HSE06 with spin–orbit coupling gives n-type conduction in Ba2SrTe3 (P-3m1, trigonal) a Seebeck coefficient at 600 K (doping 1e+18 per cm³) of -573 μV/K, a Seebeck coefficient at 600 K (doping 1e+19 per cm³) of -376 μV/K, a Seebeck coefficient at 600 K (doping 1e+20 per cm³) of -188 μV/K and a Seebeck coefficient at 600 K (doping 1e+21 per cm³) of -53 μV/K. HSE06 with spin–orbit coupling predicts that holes in CaCrO4 (I41/amd) has a Seebeck coefficient at 600 K (doping 1e+18 per cm³) of 826 μV/K, a Seebeck coefficient at 600 K (doping 1e+19 per cm³) of 627 μV/K, a Seebeck coefficient at 600 K (doping 1e+20 per cm³) of 430 μV/K and a Seebeck coefficient at 600 K (doping 1e+21 per cm³) of 242 μV/K. HSE06 with spin–orbit coupling predicts that n-type conduction in Li3(TeO3)(OH) (P21/m, monoclinic) has a Seebeck coefficient at 600 K (doping 1e+18 per cm³) of -737 μV/K, a Seebeck coefficient at 600 K (doping 1e+19 per cm³) of -538 μV/K, a Seebeck coefficient at 600 K (doping 1e+20 per cm³) of -341 μV/K and a Seebeck coefficient at 600 K (doping 1e+21 per cm³) of -153 μV/K. r2SCAN with spin–orbit coupling gives n-type conduction in SrAl2O(BO3)2 (R-3c, rhombohedral) a Seebeck coefficient at 600 K (doping 1e+18 per cm³) of -502 μV/K, a Seebeck coefficient at 600 K (doping 1e+19 per cm³) of -306 μV/K and a Seebeck coefficient at 600 K (doping 1e+20 per cm³) of -127 μV/K. HSE06 with spin–orbit coupling gives valence-band holes in Y6TeO12 (R-3, rhombohedral) a Seebeck coefficient at 600 K (doping 1e+18 per cm³) of 825 μV/K, a Seebeck coefficient at 600 K (doping 1e+19 per cm³) of 627 μV/K, a Seebeck coefficient at 600 K (doping 1e+20 per cm³) of 429 μV/K and a Seebeck coefficient at 600 K (doping 1e+21 per cm³) of 230 μV/K. HSE06 with spin–orbit coupling gives holes in Zn2InAsO6 (C2/c) a Seebeck coefficient at 600 K (doping 1e+18 per cm³) of 824 μV/K, a Seebeck coefficient at 600 K (doping 1e+19 per cm³) of 625 μV/K, a Seebeck coefficient at 600 K (doping 1e+20 per cm³) of 429 μV/K and a Seebeck coefficient at 600 K (doping 1e+21 per cm³) of 243 μV/K. r2SCAN with spin–orbit coupling predicts that electrons in Nb3TeCl7 (P-3m1) (remark: The undoped crystal's own electrons and holes change the coefficient by 10 μV/K or more up to 10¹⁸ per cm³ at 600 K and up to 10¹⁹ at 900 K, and the second set's often at heavier doping and lower temperature too. Those values hang on the gap, and on giving electrons and holes the same relaxation time. r2SCAN usually makes a gap too narrow. HSE06 gives these bands a gap of 1.57 eV; The electrons are so heavy that they may hop rather than move in bands, which the calculation assumes) has a Seebeck coefficient at 600 K (doping 1e+18 per cm³) of -673 μV/K, a Seebeck coefficient at 600 K (doping 1e+19 per cm³) of -580 μV/K, a Seebeck coefficient at 600 K (doping 1e+20 per cm³) of -383 μV/K and a Seebeck coefficient at 600 K (doping 1e+21 per cm³) of -179 μV/K. r2SCAN with spin–orbit coupling predicts that n-type conduction in LiYGa4 (P-6m2, hexagonal) (remark: The undoped crystal's own electrons and holes change the coefficient by 10 μV/K or more up to 10²⁰ per cm³ at 300 K, up to 10²¹ at 600 K and up to 10²¹ at 900 K, and the second set's often at heavier doping and lower temperature too. Those values hang on the overlap, and on giving electrons and holes the same relaxation time. r2SCAN can close a real gap. HSE06 gives these bands no gap) has a Seebeck coefficient at 600 K (doping 1e+18 per cm³) of -26 μV/K, a Seebeck coefficient at 600 K (doping 1e+19 per cm³) of -27 μV/K, a Seebeck coefficient at 600 K (doping 1e+20 per cm³) of -31 μV/K and a Seebeck coefficient at 600 K (doping 1e+21 per cm³) of -55 μV/K. HSE06 with spin–orbit coupling predicts that n-type conduction in cubic Ba2BiSbO6 has a Seebeck coefficient at 600 K (doping 1e+18 per cm³) of -580 μV/K, a Seebeck coefficient at 600 K (doping 1e+19 per cm³) of -382 μV/K, a Seebeck coefficient at 600 K (doping 1e+20 per cm³) of -197 μV/K and a Seebeck coefficient at 600 K (doping 1e+21 per cm³) of -68 μV/K. r2SCAN with spin–orbit coupling predicts that n-type conduction in high quartz (silica) has a Seebeck coefficient at 600 K (doping 1e+18 per cm³) of -501 μV/K, a Seebeck coefficient at 600 K (doping 1e+19 per cm³) of -306 μV/K and a Seebeck coefficient at 600 K (doping 1e+20 per cm³) of -129 μV/K. HSE06 with spin–orbit coupling predicts that valence-band holes in calcium thiogallate (CaGa2S4) (Cccm, orthorhombic) has a Seebeck coefficient at 600 K (doping 1e+18 per cm³) of 684 μV/K, a Seebeck coefficient at 600 K (doping 1e+19 per cm³) of 486 μV/K, a Seebeck coefficient at 600 K (doping 1e+20 per cm³) of 290 μV/K and a Seebeck coefficient at 600 K (doping 1e+21 per cm³) of 112 μV/K. HSE06 with spin–orbit coupling predicts that holes in AgAuP3 (C2/m) has a Seebeck coefficient at 600 K (doping 1e+18 per cm³) of 472 μV/K, a Seebeck coefficient at 600 K (doping 1e+19 per cm³) of 298 μV/K, a Seebeck coefficient at 600 K (doping 1e+20 per cm³) of 140 μV/K and a Seebeck coefficient at 600 K (doping 1e+21 per cm³) of 61 μV/K. r2SCAN with spin–orbit coupling predicts that valence-band holes in tetragonal CsPb2Cl5 (I4/mcm, tetragonal) has a Seebeck coefficient at 600 K (doping 1e+18 per cm³) of 796 μV/K, a Seebeck coefficient at 600 K (doping 1e+19 per cm³) of 598 μV/K, a Seebeck coefficient at 600 K (doping 1e+20 per cm³) of 399 μV/K and a Seebeck coefficient at 600 K (doping 1e+21 per cm³) of 196 μV/K. r2SCAN with spin–orbit coupling predicts that valence-band holes in Hf2TiNi4Sb4 (I-42m, tetragonal) (remark: The undoped crystal's own electrons and holes change the coefficient by 10 μV/K or more up to 10¹⁸ per cm³ at 600 K and up to 10¹⁹ at 900 K, and the second set's often at heavier doping and lower temperature too. Those values hang on the gap, and on giving electrons and holes the same relaxation time. HSE06 gives these bands a gap of 0.73 eV) has a Seebeck coefficient at 600 K (doping 1e+18 per cm³) of 523 μV/K, a Seebeck coefficient at 600 K (doping 1e+19 per cm³) of 452 μV/K, a Seebeck coefficient at 600 K (doping 1e+20 per cm³) of 263 μV/K and a Seebeck coefficient at 600 K (doping 1e+21 per cm³) of 124 μV/K. HSE06 with spin–orbit coupling gives holes in Mg3CdSe4 (P-43m) a Seebeck coefficient at 600 K (doping 1e+18 per cm³) of 681 μV/K, a Seebeck coefficient at 600 K (doping 1e+19 per cm³) of 483 μV/K, a Seebeck coefficient at 600 K (doping 1e+20 per cm³) of 290 μV/K and a Seebeck coefficient at 600 K (doping 1e+21 per cm³) of 129 μV/K. r2SCAN with spin–orbit coupling gives n-type conduction in Zr2FePtSb2 (I-42d, tetragonal) (remark: The undoped crystal's own electrons and holes change the coefficient by 10 μV/K or more up to 10¹⁸ per cm³ at 900 K, and the second set's often at heavier doping and lower temperature too. Those values hang on the gap, and on giving electrons and holes the same relaxation time. HSE06 gives these bands a gap of 1.54 eV) a Seebeck coefficient at 600 K (doping 1e+18 per cm³) of -775 μV/K, a Seebeck coefficient at 600 K (doping 1e+19 per cm³) of -577 μV/K, a Seebeck coefficient at 600 K (doping 1e+20 per cm³) of -380 μV/K and a Seebeck coefficient at 600 K (doping 1e+21 per cm³) of -194 μV/K. r2SCAN with spin–orbit coupling predicts that valence-band holes in AgZnAlF6 (P-31c, trigonal) (remark: The holes are so heavy that they may hop rather than move in bands, which the calculation assumes) has a Seebeck coefficient at 600 K (doping 1e+18 per cm³) of 855 μV/K, a Seebeck coefficient at 600 K (doping 1e+19 per cm³) of 656 μV/K, a Seebeck coefficient at 600 K (doping 1e+20 per cm³) of 458 μV/K and a Seebeck coefficient at 600 K (doping 1e+21 per cm³) of 258 μV/K. HSE06 with spin–orbit coupling gives valence-band holes in Sr2Sc2O5 (C2/m, monoclinic) a Seebeck coefficient at 600 K (doping 1e+18 per cm³) of 752 μV/K, a Seebeck coefficient at 600 K (doping 1e+19 per cm³) of 553 μV/K, a Seebeck coefficient at 600 K (doping 1e+20 per cm³) of 357 μV/K and a Seebeck coefficient at 600 K (doping 1e+21 per cm³) of 174 μV/K. r2SCAN with spin–orbit coupling predicts that valence-band holes in CuHg2BSe4 (I-4, tetragonal) (remark: The undoped crystal's own electrons and holes change the coefficient by 10 μV/K or more up to 10¹⁹ per cm³ at 300 K, up to 10²⁰ at 600 K and up to 10²⁰ at 900 K, and the second set's often at heavier doping and lower temperature too. Those values, of which some even have their sign reversed, hang on the gap, and on giving electrons and holes the same relaxation time. r2SCAN usually makes a gap too narrow) has a Seebeck coefficient at 600 K (doping 1e+18 per cm³) of -70 μV/K, a Seebeck coefficient at 600 K (doping 1e+19 per cm³) of 37 μV/K, a Seebeck coefficient at 600 K (doping 1e+20 per cm³) of 249 μV/K and a Seebeck coefficient at 600 K (doping 1e+21 per cm³) of 132 μV/K. r2SCAN with spin–orbit coupling gives electrons in PdGeSeS2 (C2/m) a Seebeck coefficient at 600 K (doping 1e+18 per cm³) of -597 μV/K, a Seebeck coefficient at 600 K (doping 1e+19 per cm³) of -400 μV/K, a Seebeck coefficient at 600 K (doping 1e+20 per cm³) of -218 μV/K and a Seebeck coefficient at 600 K (doping 1e+21 per cm³) of -97 μV/K. HSE06 with spin–orbit coupling predicts that n-type conduction in BaCa2Te3 (P-3m1, trigonal) has a Seebeck coefficient at 600 K (doping 1e+18 per cm³) of -572 μV/K, a Seebeck coefficient at 600 K (doping 1e+19 per cm³) of -375 μV/K, a Seebeck coefficient at 600 K (doping 1e+20 per cm³) of -188 μV/K and a Seebeck coefficient at 600 K (doping 1e+21 per cm³) of -53 μV/K. HSE06 with spin–orbit coupling predicts that n-type conduction in chalcopyrite ZnGeSb2 has a Seebeck coefficient at 600 K (doping 1e+18 per cm³) of -494 μV/K, a Seebeck coefficient at 600 K (doping 1e+19 per cm³) of -328 μV/K, a Seebeck coefficient at 600 K (doping 1e+20 per cm³) of -168 μV/K and a Seebeck coefficient at 600 K (doping 1e+21 per cm³) of -65 μV/K. HSE06 with spin–orbit coupling predicts that n-type conduction in HgCd3Se4 (P-43m, cubic) has a Seebeck coefficient at 600 K (doping 1e+18 per cm³) of -276 μV/K and a Seebeck coefficient at 600 K (doping 1e+19 per cm³) of -113 μV/K. r2SCAN with spin–orbit coupling gives holes in Sr4P2Te (Fd-3m) a Seebeck coefficient at 600 K (doping 1e+18 per cm³) of 769 μV/K, a Seebeck coefficient at 600 K (doping 1e+19 per cm³) of 570 μV/K, a Seebeck coefficient at 600 K (doping 1e+20 per cm³) of 372 μV/K and a Seebeck coefficient at 600 K (doping 1e+21 per cm³) of 173 μV/K.